DFT results

| Compound | Symmetry | Theory | Remark | Result |
|---|---|---|---|---|
| Al<sub>5</sub>Co<sub>2</sub>Cu<sub>3</sub> | P4/mmm | r²SCAN | - | unit cell volume 123.2 Å³; number of formula units Z 1 |
| Cs<sub>3</sub>SSe<sub>2</sub> | P-62m | r2SCAN+rVV10 | - | unit cell volume (12 atoms) 500.3 Å³ |
| ZrTe2S | P21/m | r2SCAN+D3(BJ)-ATM | - | unit cell volume 215.6 Å³; number of formula units Z 2; volume per atom 26.95 Å³ |
| CsK<sub>3</sub>Mg<sub>2</sub>Sn<sub>2</sub> | Pm | r²SCAN | - | volume of the unit cell 332.6 Å³; number of formula units Z 1 |
| CoGe<sub>2</sub>Sm | Cmcm | r²SCAN | - | unit-cell volume 288.0 Å³; number of atoms in the cell 16 |
| barite (BaO<sub>4</sub>S) | - | BLYP | - | unit-cell volume 377.5 Å³; number of formula units Z 4 |
| C<sub>12</sub>H<sub>38</sub>B<sub>4</sub>N<sub>2</sub>O<sub>6</sub> | P-1 | r2SCAN+rVV10 | - | unit cell volume (62 atoms) 486.7 Å³ |
| Sr21Zn41Si3P40 | P3 | LAK | - | unit-cell volume (Z = 1) 2235 Å³ |
| Re3Os4Pd | P-6m2 | GGA-PBE | - | volume of the conventional unit cell 116.2 Å³; number of atoms in the cell 8 |
| ordered W<sub>0.375</sub>Mo<sub>0.625</sub>N | C2/m | GGA-PBE | doubtful: the cells may differ in a second way, such as a distortion that only some of them made, so their differences needn't come from the stated change | cell volume 323.4 Å³; number of atoms in the cell 32; volume per atom 10.11 Å³ |
| AgBaSbSr | F-43m | vdW-DF2 | - | unit-cell volume (16 atoms) 588.0 Å³ |
| α-GaGeLiO<sub>4</sub> | - | r²SCAN | - | volume of the conventional unit cell (hexagonal axes) 1566 Å³; number of atoms in the cell 126 |
| Al<sub>2</sub>Ge<sub>2</sub>Na | P-3m1 | r²SCAN | - | unit-cell volume 110.4 Å³; number of formula units Z 1 |
| wurtzite SZn | - | GGA-PBE | - | unit cell volume 80.81 Å³; number of formula units Z 2 |
| Pb2SSe | P-1 | PET-OMAD-S (machine-learned potential) | - | unit cell volume (4 atoms) 108.2 Å³; volume per atom 27.05 Å³ |
| C<sub>4</sub>NTi<sub>5</sub> | Immm | GGA-PBEsol | - | cell volume V (Z = 2) 195.5 Å³ |
| KTaO3 | R-3 | HSE06 | - | unit cell volume (hexagonal axes) 461.4 Å³; number of formula units Z 6; volume per atom 15.38 Å³ |
| ordered Mg<sub>0.2</sub>Hg<sub>0.2</sub>Zn<sub>0.6</sub>Se | Imm2 | HSE06 | - | unit cell volume (20 atoms) 498.4 Å³ |
| CrN<sub>6</sub>Ti<sub>5</sub> | C2/m | HSE06 | not the ground state; doubtful | unit cell volume (Z = 2) 222.3 Å³ |
| AlGa<sub>3</sub>N<sub>2</sub>P<sub>2</sub> | Cm | GGA-PBEsol | - | cell volume V 242.5 Å³; number of formula units Z 2 |
| CaMg3F8 | Pm-3m | AM05 | - | unit-cell volume 131.3 Å³; number of atoms in the cell 12 |
| Ag<sub>2</sub>Se | Cmcm | r2SCAN+D4 | - | unit cell volume (12 atoms) 248.3 Å³; volume per atom 20.69 Å³ |
| NbO<sub>6</sub>PuSr | P-31c | r²SCAN | - | unit cell volume 277.2 Å³; number of atoms in the cell 18 |
| TiTaTe4 | P-3m1 | r2SCAN+rVV10 | - | conventional cell volume 165.1 Å³; number of formula units Z 1 |
| FeO<sub>6</sub>RuSr<sub>2</sub> | R-3 | r2SCAN+U | - | unit cell volume (hexagonal axes) 362.4 Å³; number of formula units Z 3 |
| AsAu<sub>3</sub> | Pm-3m | r²SCAN | - | conventional cell volume (Z = 1) 116.9 Å³ |
| AlAsGaN | P3m1 | r²SCAN | - | cell volume (4 atoms) 66.12 Å³ |
| LuSbO4 | I41/amd | HSE06 | - | unit cell volume (Z = 4) 342.7 Å³; volume per atom 14.28 Å³ |
| AgBr<sub>2</sub>K | P4/mmm | r²SCAN | - | unit cell volume 117.6 Å³; number of atoms in the cell 4 |
| CuS<sub>7</sub>SnY<sub>3</sub> | P6<sub>3</sub> | GGA-PBEsol | - | unit cell volume 490.9 Å³; number of atoms in the cell 24 |
| Sc2GaN3 | P2/m | optPBE-vdW | - | unit cell volume (Z = 2) 133.2 Å³; volume per atom 11.10 Å³ |
| Sc<sub>3</sub>Se<sub>4</sub> | I4/mmm | r²SCAN | - | volume of the unit cell (14 atoms) 315.6 Å³ |